DFT results

Within DFT (r2SCAN), Co4YB [P6/mmm, hexagonal] (remark: doubtful) is found to have a unit cell volume of 146.9 Å³ and a number of formula units Z of 2.